Q: What does r²SCAN give for Y4Co2Sn5 in C2/m?
A: The logarithmic volume derivative of the magnetic moment is 1.68 and the bulk modulus is 72.1 GPa.